First-principles data

Crystal & Theory & Remark & Theoretical energy gap including band tails [eV] \\
\hline
amorphous 91.3SiO$_2$·8.7Al$_2$O$_3$ & DFT-HSE06 & a learned potential made the glass & 5.897 \\